{"compound": "Y2SiAt2", "space_group": "R-3m", "method": "r2SCAN+rVV10", "layer electron affinity [eV]": 4.24, "layer thickness between outermost nuclei [Å]": 7.30, "layer strain when freed [%]": 0.0, "layer spacing in the crystal [Å]": 10.80, "shortest contact between layers [Å]": 4.27}
{"compound": "MnPtCl6", "space_group": "C2", "method": "r2SCAN+U+rVV10", "layer electron affinity [eV]": 5.35, "layer net moment [μB per formula unit]": 5, "layer thickness between outermost nuclei [Å]": 2.72, "layer spacing in the crystal [Å]": 5.74, "shortest contact between layers [Å]": 3.56}
{"compound": "Zr2TiS6", "space_group": "C2/m", "method": "r2SCAN+rVV10", "layer electron affinity [eV]": 5.63, "layer thickness between outermost nuclei [Å]": 2.95, "layer strain when freed [%]": 0.0, "layer spacing in the crystal [Å]": 5.83, "shortest contact between layers [Å]": 3.56}